Computed values

Within r2SCAN meta-GGA, RhBi2CaO6 (P21/c, #14) is found to have a Bi 6s orbital occupancy per atom of 1.7, a centroid of the occupied Bi 6s PDOS (EF = 0) of -9.30 eV, a Bi 6p orbital occupancy per atom of 1.4, a centroid of the occupied Bi 6p PDOS (EF = 0) of -4.34 eV, a Rh 4d orbital occupancy per atom of 7.0 and a centroid of the occupied Rh 4d PDOS (EF = 0) of -3.21 eV.
Within r²SCAN+U, iron(III) niobate (I-4m2, #119) is found to have a Fe 3d orbital occupancy per atom of 5.6, a centre of gravity of the occupied Fe 3d states with respect to the top of the valence band of -5.43 eV, a Nb 4d orbital occupancy per atom of 2.5, a centre of gravity of the occupied Nb 4d states with respect to the top of the valence band of -4.23 eV, an O 2p orbital occupancy per atom of 5.0 and a centre of gravity of the occupied O 2p states with respect to the top of the valence band of -2.69 eV.